First-principles data

Within PBEsol, with HSE06's band energies, AgZn2InTe4 in I-42m, #121 is found to have an acoustic phonons' share of the electrons' resistance, to the nearest 5% of 5 %, a momentum relaxation time of electrons of 140 fs, an electron mobility from full matrix elements, along the best axis of 2300 cm²/(V s), a size of the Seebeck coefficient with 10¹⁸ electrons per cm³, by that model of 200 μV/K, an electrons' density-of-states mass on HSE06's bands of 0.10 mₑ and an electron mobility in the basal plane, where the crystal is tetragonal, trigonal or hexagonal of 2300 cm²/(V s).
Within PBEsol, with HSE06's band energies, SrCa4O5 in I4/m, #87 (carriers: electrons) is found to have an acoustic phonons' share of the electrons' resistance, to the nearest 5% of 5 % and an electrons' density-of-states mass on HSE06's bands of 1.16 mₑ.